DFT results

Zr4NiAg (space group P4/mcc, #124) by r2SCAN meta-GGA → energy width ΔE of the hyperbolic window 0.00 eV, absorptive part ε2 of the interband dielectric function averaged from 800 to 2500 nm 60
HoBi2O4I (space group P4/mmm, #123), T = 600 K by r2SCAN meta-GGA → frequency at 50% cumulative lattice thermal conductivity 63 cm^-1, frequency at 90% cumulative lattice thermal conductivity 310 cm^-1
amorphous hafnium-oxygen (33.3 at.% Hf and 66.7 at.% O), oxygen-site vacancy, average over sites by r2SCAN meta-GGA (remark: the same calculation in HSE06 failed its lab check; a learned potential made the glass) → double donor level (1+/2+) above Ev 3.64 eV, donor level (0/1+) above Ev 3.43 eV, acceptor level (1-/0) above Ev 4.11 eV, double acceptor level (2-/1-) above Ev 4.05 eV, transition level (0/2+) above Ev 3.53 eV, transition level (2-/0) above Ev 4.08 eV
Ti3WC4 (space group R-3m, #166) by r2SCAN meta-GGA → G 216 GPa, elastic modulus 521 GPa
ordered Zr2Sn0.5Si0.5 (space group P4/mcc, #124) by r2SCAN meta-GGA → Vzz at the Zr nucleus 3.44 ×10²¹ V/m², electric field gradient asymmetry η at the zirconium nucleus 0.57, Zr quadrupolar coupling magnitude 14.6 MHz, highest ν_NQR(Zr) 4.16 MHz, Vzz at the Sn nucleus 17.3 ×10²¹ V/m², electric field gradient asymmetry η at the tin nucleus 0.00
Rh3CuGa4 (space group I4/mmm, #139) by r2SCAN meta-GGA → ρλ along the worst axis 25.5 ×10⁻¹⁶ Ω m²
GaN, fluorine–zinc defect pair (F_i–Zn_Ga) by HSE06 hybrid DFT (remark: Zn_Ga–F_i can rearrange into a lower defect; F_i can rearrange into a lower defect) → binding energy of the complex (Fermi level in the middle of the gap, energy cost of separating the pair) -0.37 eV, binding energy of the complex (Fermi level at the conduction band minimum, energy cost of separating the pair) -0.37 eV, binding energy of the complex (neutral pair from neutral constituents, energy cost of separating the pair) 1.37 eV
2H delafossite CuAlO2, gold dopant on an aluminum site, 1-in-8 replacement by AM05+U (remark: doubtful) → total spin magnetic moment of the cell 0.404 μB, maximum spin magnetic moment on a single atom 0.165 μB